Calculations on Fr2LiNbS4 (P-1) with r2SCAN+rVV10 yield a volume of 32 Å³/atom.
With r²SCAN, we obtain for Co3Y2Zn (R-3m) (remark: doubtful: it relaxed to a cell whose proportions differ from the given one's by over 8%) a volume of 17 Å³/atom.
With r²SCAN, we obtain for Si2V3W3 (R32) a volume of 14 Å³/atom.
Calculations on FFr2H3Ni (Fmm2) with PBEsol yield a volume of 23 Å³/atom.